Task: estimate the r2SCAN meta-GGA result for actinium mononitride in Fm3̄m.
Answer: cell volume V 169.6 Å³ and number of atoms in the cell 8

Q: What does r2SCAN meta-GGA give for Ti6Nb3FeCo2 in Cmmm (remark: doubtful)?
A: The volume of the unit cell is 370.3 Å³ and the number of atoms in the cell is 24.

Task: estimate the HSE06 hybrid DFT result for VNb₂W₃ in P4/mmm.
Answer: volume of the unit cell (Z = 1) 95.52 Å³

Q: What does r2SCAN meta-GGA give for KIn(TeO3)2 in Pnma?
A: The unit cell volume is 651.6 Å³ and the number of atoms in the cell is 40.

Q: What does PET-OMat-S (machine-learned potential) give for K₂HgO₂ in I4/mmm?
A: The unit cell volume is 226.2 Å³, the number of formula units Z is 2 and the volume per atom is 22.62 Å³.

Task: estimate the SevenNet-l3i5 (machine-learned potential) result for Cu4ScGa3O8 in P-3m1.
Answer: unit-cell volume 188.3 Å³ and number of formula units Z 1

Q: What does PET-MAD-S 1.6 (machine-learned potential) give for scandium monotelluride in Fm3̄m?
A: The unit cell volume (Z = 4) is 203.2 Å³.

Task: estimate the r2SCAN meta-GGA result for Ti₂MoC₃ in P6₃/mmc.
Answer: unit cell volume (Z = 2) 121.2 Å³ and volume per atom 10.10 Å³

Task: estimate the PBE+D3(BJ) result for NbMoS₄ in P6̄m2.
Answer: cell volume 107.5 Å³ and number of formula units Z 1

Task: estimate the GFN1-xTB (tight binding) result for Ga₃AlP₃Sb in P3m1.
Answer: conventional cell volume 186.9 Å³, number of atoms in the cell 8 and volume per atom 23.36 Å³

Task: estimate the MACE-MPA-0+D3(BJ) (machine-learned potential) result for In₂Hf₂O₇ in C2/m.
Answer: unit cell volume 335.9 Å³ and number of atoms in the cell 22

Q: What does r2SCAN meta-GGA give for ordered ZrGa₀.₅Al₁.₅ in P6₃/mmc?
A: The unit cell volume (12 atoms) is 208.7 Å³.

Q: What does r²SCAN+U give for iron monoxide in C2/c?
A: The volume of the conventional unit cell (Z = 4) is 82.40 Å³.

Q: What does GFN1-xTB (tight binding) give for Al₄NPAs₂ in P4̄m2?
A: The unit cell volume (8 atoms) is 149.6 Å³.

Q: What does HSE06+D3 give for K₂PtTe₂ in Immm?
A: The unit cell volume (10 atoms) is 299.5 Å³.

Q: What does MACE-MPA-0 (machine-learned potential) give for Ba₃Ca₂SnS₆ in C2?
A: The unit cell volume (Z = 2) is 702.8 Å³.